{"formula": "NaGaO2", "sg": "Pbca", "case": "interstitial Al", "xc": "r²SCAN", "remark": "with the framework broken", "Al binding energy (one added atom) [eV]": -2.12}